{"compound": "Mg2TeSe", "space_group": "Cm", "system": "substitutional F impurity at the Te site (F(Te)), at (0.43, 0, 0.8), Wyckoff 2a", "method": "HSE06", "trap level Et − Ev (+1/0) [eV]": 2.46, "trap depth Ec − Et (+1/0) [eV]": 0.55, "trap level Et − Ev (0/-1) [eV]": 2.48, "trap depth Ec − Et (0/-1) [eV]": 0.53}
{"compound": "RbSb2", "space_group": "C2/m", "system": "substitutional C impurity at the Sb site (C(Sb)), Wyckoff position 4i (0.1, 0, 0.61)", "method": "HSE06", "trap level Et − Ev (+1/0) [eV]": 0.13, "trap depth Ec − Et (+1/0) [eV]": 0.75, "trap level Et − Ev (0/-1) [eV]": 0.66, "trap depth Ec − Et (0/-1) [eV]": 0.22}
{"compound": "Na6MgS4", "space_group": "P6_3mc", "system": "substitutional vanadium impurity at the Mg site", "method": "HSE06", "trap level Et − Ev (+2/+1) [eV]": 0.54, "trap depth Ec − Et (+2/+1) [eV]": 3.02, "trap level Et − Ev (+1/0) [eV]": 2.54, "trap depth Ec − Et (+1/0) [eV]": 1.02}
{"compound": "chalcopyrite CdGeP2", "space_group": "I-42d", "system": "Li on Cd's site", "method": "DD-RSH-CAM", "trap level Et − Ev (0/-1) [eV]": 0.02, "trap depth Ec − Et (0/-1) [eV]": 1.68}
{"compound": "CaGeO3 garnet", "system": "antisite Ca on the Ge sublattice (Ca(Ge)), Wyckoff 4b, (x, y, z) = (0, 0.25, 0.62)", "method": "DD-RSH-CAM", "remark": "further charges may be stable", "trap level Et − Ev (-1/-2) [eV]": 2.64, "trap depth Ec − Et (-1/-2) [eV]": 3.76}
{"compound": "FeSi4As4", "space_group": "P1", "system": "substitutional S impurity at the As site (S(As)), at (0.16, 0.02, 0.31), Wyckoff 1a", "method": "r2SCAN with HSE06 band edges", "trap level Et − Ev (+1/0) [eV]": 1.71, "trap depth Ec − Et (+1/0) [eV]": 0.03}
{"compound": "chalcopyrite AgGaSe2", "system": "interstitial Se (Se(i))", "method": "r2SCAN with HSE06 band edges", "trap level Et − Ev (+1/0) [eV]": 0.36, "trap depth Ec − Et (+1/0) [eV]": 1.04}
{"compound": "orthorhombic perovskite CaZrO3", "system": "interstitial O (O(i))", "method": "r2SCAN with HSE06 band edges", "trap level Et − Ev (0/-2) [eV]": 2.75, "trap depth Ec − Et (0/-2) [eV]": 2.89}